First-principles data

## ordered CdSe$_{0.5}$Te$_{0.5}$ (100) surface [Pmn2$_1$], film 4.5 angstroms in thickness
r2SCAN results
average nearest-neighbor distance: 2.636 Å
height difference between the highest and lowest nuclei in the film: 2.980 Å
shortest interatomic distance: 2.583 Å

## MgSc2Fe [P4/mmm], +2% biaxial strain in the (001) plane, other dimensions held
r2SCAN results
average nearest-neighbor distance: 2.837 Å
smallest first-neighbour distance of scandium: 2.711 Å
longest Sc–neighbour distance in the first coordination sphere: 3.308 Å

## Bi2SbS2 [C2/m], +4.5% biaxial strain in the (001) plane, other dimensions held
HSE06 results
average nearest-neighbor distance: 2.609 Å
smallest first-neighbour distance of antimony: 2.829 Å
longest Sb–neighbour distance in the first coordination sphere: 3.922 Å

## cubic barium titanate [Pm$\bar{3}$m], [001]–[110] shear strain: +4.5%
PBEsol results
average nearest-neighbor distance: 2.142 Å
smallest first-neighbour distance of barium: 2.764 Å
longest Ba–neighbour distance in the first coordination sphere: 2.853 Å

## GaB$_2$N$_2$As [Fmm2], keeping the AlB$_2$N$_2$As lattice
r²SCAN+rVV10 results
average nearest-neighbor distance: 1.613 Å
mean Ga-site bond distance (CN = 2): 1.937 Å

## PtPdTe$_3$S [P3m1], free-standing 2D crystal, 2 layers thick
r²SCAN+D3(BJ) results
average nearest-neighbor distance: 2.621 Å
distance between the outermost atomic planes: 17.97 Å
average interlayer distance d: 10.08 Å

## TiAg$_6$Al$_5$ [Cmmm], +1.5% (001) biaxial strain, out-of-plane dimension fixed
r2SCAN results
average nearest-neighbor distance: 2.809 Å
smallest first-neighbour distance of aluminum: 2.759 Å
longest Al–neighbour distance in the first coordination sphere: 3.004 Å

## CaO$_2$ (calcium peroxide) [C2/c], (010)-oriented surface, film 3.5 angstroms in thickness
HSE06 results
average nearest-neighbor distance: 1.719 Å
height difference between the highest and lowest nuclei in the film: 1.903 Å
shortest interatomic distance: 1.461 Å

## CrZrN$_2$ [C2/m], magnetic moments in a 120° spiral
PBEsol results
average nearest-neighbor distance: 2.079 Å

## Ge$_{11}$C (100) surface [C2], film 4.1 angstroms in thickness
r2SCAN results
average nearest-neighbor distance: 2.303 Å
height difference between the highest and lowest nuclei in the film: 2.890 Å
shortest interatomic distance: 1.978 Å

## GaAl$_2$P$_3$ [Immm], keeping the GaAl$_2$As$_3$ lattice
r2SCAN results
average nearest-neighbor distance: 2.606 Å
mean P-site bond distance (CN = 6): 2.646 Å

## Zr$_2$O [P$\bar{3}$m1], keeping the Ti$_2$O lattice
r2SCAN results
average nearest-neighbor distance: 2.136 Å
mean Zr-site bond distance (CN = 3): 2.136 Å

## SrLaAsS [R3m], (11-20) surface, 4.3 Å film
HSE06 results
average nearest-neighbor distance: 2.779 Å
height difference between the highest and lowest nuclei in the film: 2.273 Å
shortest interatomic distance: 2.723 Å

## TiNb$_2$Cu (110) surface [P4mm], film 6.9 angstroms in thickness
r2SCAN results
average nearest-neighbor distance: 2.663 Å
height difference between the highest and lowest nuclei in the film: 4.592 Å
shortest interatomic distance: 2.622 Å

## ZrNi$_2$Si$_2$ (100) surface [I4/mmm], film 9.3 angstroms in thickness
r2SCAN results
average nearest-neighbor distance: 2.342 Å
height difference between the highest and lowest nuclei in the film: 7.862 Å
shortest interatomic distance: 2.201 Å

## ZrSe$_2$ (zirconium diselenide) [R$\bar{3}$m], free-standing 2D crystal, 4 layers thick
HSE06+D3 results
average nearest-neighbor distance: 2.684 Å
distance between the outermost atomic planes: 22.68 Å
average interlayer distance d: 6.518 Å

## Zr$_2$Ta$_3$Cr [R$\bar{3}$m], keeping the Zr$_2$V$_3$Cr lattice
r2SCAN results
average nearest-neighbor distance: 2.621 Å
mean Ta-site bond distance (CN = 12): 2.803 Å

## Bi$_2$SbGaTe$_6$ [Pm], free-standing 2D crystal, 2 layers thick
r²SCAN+rVV10 results
average nearest-neighbor distance: 2.927 Å
distance between the outermost atomic planes: 17.94 Å
average interlayer distance d: 10.39 Å

## U$_2$Co$_2$Al (100) surface [P4/mbm], film 7.0 angstroms in thickness
PBEsol results
average nearest-neighbor distance: 2.535 Å
height difference between the highest and lowest nuclei in the film: 5.688 Å
shortest interatomic distance: 2.470 Å

## AsSe$_2$ [C2/m], free-standing 2D crystal, 2 layers thick
HSE06+D3 results
average nearest-neighbor distance: 2.358 Å
distance between the outermost atomic planes: 8.431 Å
average interlayer distance d: 5.408 Å

## Rh3Co7 [Amm2], (110) surface, 3.9 Å film
PBEsol results
average nearest-neighbor distance: 2.361 Å
height difference between the highest and lowest nuclei in the film: 3.453 Å
shortest interatomic distance: 2.266 Å

## Rb$_2$CrCl$_2$Br$_2$ [I4/mmm], keeping the Rb$_2$MgCl$_2$Br$_2$ lattice
PBEsol results
average nearest-neighbor distance: 2.777 Å
mean Cr-site bond distance (CN = 6): 2.529 Å

## Pt$_2$PSb$_2$Cl [P2$_1$], keeping the Pd$_2$PSb$_2$Cl lattice
r2SCAN results
average nearest-neighbor distance: 2.512 Å
mean Pt-site bond distance (CN = 6): 2.640 Å

## Zr$_6$CuTe$_2$ (10$\bar{1}$0) surface [P$\bar{6}$2m], film 13.1 angstroms in thickness
r2SCAN results
average nearest-neighbor distance: 2.819 Å
height difference between the highest and lowest nuclei in the film: 11.35 Å
shortest interatomic distance: 2.632 Å

## BaSrCl4 [P4/mmm], +2.4% biaxial strain in the (110) plane, other dimensions held
HSE06 results
average nearest-neighbor distance: 3.132 Å
smallest first-neighbour distance of barium: 3.202 Å
longest Ba–neighbour distance in the first coordination sphere: 3.202 Å

## Ta$_2$Si (ditantalum silicide) [I4/mcm], (100)-oriented surface, film 6.1 angstroms in thickness
r2SCAN results
average nearest-neighbor distance: 2.575 Å
height difference between the highest and lowest nuclei in the film: 4.533 Å
shortest interatomic distance: 2.522 Å

## V$_4$Co$_4$Zn$_3$Cu [I4mm], keeping the V$_4$Ru$_4$Zn$_3$Cu lattice
r2SCAN results
remark: doubtful
average nearest-neighbor distance: 2.518 Å
mean Co-site bond distance (CN = 14): 2.745 Å

## BeZn$_3$S$_4$ (100) surface [I$\bar{4}$2m], film 5.2 angstroms in thickness
HSE06 results
average nearest-neighbor distance: 2.094 Å
height difference between the highest and lowest nuclei in the film: 5.627 Å
shortest interatomic distance: 1.980 Å

## In3GaAl2As6 [P-4m2], on the lattice of In3GaAl2Sb6
r2SCAN results
average nearest-neighbor distance: 2.720 Å
mean As-site bond distance (CN = 4): 2.754 Å

## MgPtO$_3$ (11$\bar{2}$0) surface [R3c], film 10.3 angstroms in thickness
r2SCAN results
average nearest-neighbor distance: 1.989 Å
height difference between the highest and lowest nuclei in the film: 9.770 Å
shortest interatomic distance: 1.876 Å

## CuSiPS [R3m], on the lattice of CuSiAsS
r2SCAN results
average nearest-neighbor distance: 2.193 Å
mean P-site bond distance (CN = 4): 2.347 Å

## ordered In$_{0.5}$Ga$_{0.5}$Bi, thin (110)-oriented layer, roughly 13 angstroms thick, using the ordered phase's crystallographic axes, outermost bismuth atoms replaced by phosphorus
PBEsol results
average nearest-neighbor distance: 2.743 Å
distance between the outermost atomic planes: 10.36 Å
distance from a substituted site to the nearest host atom in the film: 2.362 Å